Calculated properties

Task: estimate the PET-MAD-S 1.6 (machine-learned potential) result for Ba2 Cd2 In1 (space group Immm).
Answer: volume of the unit cell 348.8 Å³ and number of formula units Z 2

Task: estimate the r2SCAN meta-GGA result for Ga7 Zn3 (space group C2/m).
Answer: volume of the unit cell 333.6 Å³ and number of atoms in the cell 20

Task: estimate the DFT (PBE) result for Ba2MnMoO6 (space group I4/mmm) (remark: not the ground state).
Answer: volume of the unit cell 276.2 Å³ and number of atoms in the cell 20

Task: estimate the r2SCAN meta-GGA result for Fe6Si6H (space group P21).
Answer: volume of the unit cell (Z = 2) 265.2 Å³